Simulation summary

Within RPA@r2SCAN, hexagonal ScNaAsH (P6_3mc, No. 186) (remark: doubtful: it includes the strain energy of another functional's geometry) is found to have a heat of formation of -0.6 eV per atom.
Interstitial S in MgAl2S4 (Pnma) was studied in DFT-HSE06, where its trap level Et − Ev (2+/1+) equals 1.09 eV, its trap depth Ec − Et (2+/1+) equals 2.97 eV, its trap level Et − Ev (1+/0) equals 1.09 eV, its trap depth Ec − Et (1+/0) equals 2.97 eV, its trap level Et − Ev (0/2-) equals 3.03 eV and its trap depth Ec − Et (0/2-) equals 1.03 eV.
rhombohedral La2SiCl2 (R-3m, No. 166) was studied in r2SCAN+rVV10, where its E_hull equals 30 meV atom⁻¹, its cohesive energy equals 5.07 eV per atom and its volumetric mass density equals 4.10 g/cc.
Within DFT-PBEsol, BaAg8 (Imm2) is found to have an elastic shear modulus of 22 GPa and a Young's modulus of 59 GPa.
TiCoCu (I4mm) (at 7.5 GPa) was studied in TPSS, where its N(E) within ~0.2 eV of EF equals 0.739 states/eV per atom, its mean Fermi velocity ⟨vF⟩ equals 2.163 10⁵ m/s, its spin polarization near EF equals -31.22 % and its largest single-site spin moment (m_max) equals 0.662 Bohr magnetons.
Within r2SCAN with HSE06 band edges, the point defect Y_Sr in rhombohedral strontium nickel fluoride (SrNiF6) (R-3m, No. 166) (remark: further charges may be stable) is found to have a trap level Et − Ev (1+/0) of 2.24 eV and a trap depth Ec − Et (1+/0) of 1.69 eV.
Within DFT-r2SCAN, monoclinic intermetallic Au7Sn (C2/m, No. 12) is found to have a R at λ = 450 nm of 56 %, a R at λ = 550 nm of 70 %, a R at λ = 633 nm of 77 % and a R at λ = 650 nm of 78 %.
Within HSE06+D3(BJ), monoclinic C5H4N2S2 (P2_1/m, No. 11) is found to have a calculated band gap of 1.6 eV.